DFT results

tetragonal Y₅AgAu₂ in I4/mcm
functional: DFT (r2SCAN)
net spin moment (with spin-orbit coupling): 0.78 μB per formula unit